CuGaGe2P4 [I-42m]; r²SCAN+rVV10; density 4.35 g/cm³; energy above competing phases 15 meV/atom; cohesive energy 3.91 eV/atom
CdGeAs2 [P-4m2]; r²SCAN+rVV10; density 5.55 g/cm³; energy above competing phases 72 meV/atom; cohesive energy 2.94 eV/atom; states at Fermi level 0.09 per eV per atom; vs measured: CdGeAs2 (tetragonal, I-42d): density 5.614 g/cm³ (single crystal)
Sc6Ir2B [P2_1/c], NSP calculation; DFT (r2SCAN); density 6.17 g/cm³; cohesive energy 5.53 eV/atom; states at Fermi level 0.924 per eV per atom
La4BiSe3 [R-3m]; DFT (r2SCAN); density 6.82 g/cm³; energy above competing phases 20 meV/atom; cohesive energy 5.20 eV/atom; states at Fermi level 0.53 per eV per atom
HfVS4 [P2/m]; r²SCAN+rVV10; density 4.96 g/cm³; energy above competing phases 84 meV/atom; cohesive energy 5.35 eV/atom; states at Fermi level 0.27 per eV per atom
Y2Zn2O5 [R-3m]; DFT (r2SCAN); density 5.21 g/cm³; energy above competing phases 294 meV/atom; cohesive energy 5.40 eV/atom; states at Fermi level 0.20 per eV per atom
InWO [P-3]; DFT (r2SCAN); density 10.47 g/cm³; energy above competing phases 169 meV/atom; cohesive energy 5.28 eV/atom; states at Fermi level 0.40 per eV per atom
CuCd2GaSeS3 [Cm]; DFT (r2SCAN); density 4.90 g/cm³; energy above competing phases 40 meV/atom; cohesive energy 3.24 eV/atom
scheelite SrWO4; DFT (r2SCAN); density 6.33 g/cm³; energy above competing phases -122 meV/atom; cohesive energy 6.41 eV/atom; vs measured: density 6.354 g/cm³ (scheelite)
CuCd2GaSe4 [Pmn2_1]; hybrid DFT (HSE06); density 5.495 g/cm³; mean distance to the nearest neighbour 2.482 Å; lattice constant a 8.279 Å; lattice constant b 7.216 Å; lattice constant c 6.819 Å; mean distance from Cu to its 4 nearest neighbours 2.471 Å
(Nb2O5)0.37(TiO2)0.63 glass; r²SCAN+rVV10 (remark: a learned potential made the glass); density 4.220 g/cm³; Young's modulus 92.810 GPa; mean coordination of the cations 5.635; mean bond length 1.952 Å; formation energy -3.034 eV/atom
MgZnS2 [P3m1], periodic 3/3 multilayer; hybrid DFT (HSE06); density 2.995 g/cm³; mean distance to the nearest neighbour 2.384 Å; lattice constant a 3.921 Å; lattice constant c 19.21 Å; mean distance from Zn to its 4 nearest neighbours 2.376 Å; mean distance from Mg to its 4 nearest neighbours 2.427 Å